DFT results

* Cd2PI (#122): r2SCAN meta-GGA unit-cell volume (16 atoms) 515.8 Å³
* T′-La2CuO4 (I4/mmm): PET-OMat-S (machine-learned potential) conventional cell volume 203.9 Å³, number of formula units Z 2, volume per atom 14.56 Å³
* Tl2SrCr2O8 (#166): r2SCAN meta-GGA cell volume (hexagonal axes) 615.4 Å³, number of atoms in the cell 39, volume per atom 15.78 Å³
* CuSi (#71): GAM unit-cell volume 108.3 Å³, number of formula units Z 4, volume per atom 13.53 Å³